Simulation summary

Task: estimate the r²SCAN result for Pd6PbTe (Fm-3m).
Answer: net magnetic moment 0.00 μB per formula unit